1. Lu3ScGe4 [Cm], +2% biaxial strain in the (010) plane, other dimensions held: HSE12 (remark: doubtful: the average over energy may be far from the value at the Fermi level itself, and can even change the other way) electronic density of states near the Fermi level (within about 0.2 eV) 0.344 states/eV per atom
2. Ti6PrSb7O24 [P1]: HSE (remark: 4f levels left out) theoretical energy band gap 3.52 eV
3. CrBaP2O7 [P-1]: r2SCAN+U largest atomic magnetic moment 3.09 μB, Js 0.00 T, ferromagnetic stabilization energy relative to the lowest competing magnetic order -4 meV per magnetic atom
4. FePoBr6 [P-1]: r2SCAN+U+rVV10 hole mass 14° off the ab-plane normal 2.3 m0, hole effective mass at 12° from the normal to the ac plane 11 m0, hole eff. mass (11° from a) 13 m0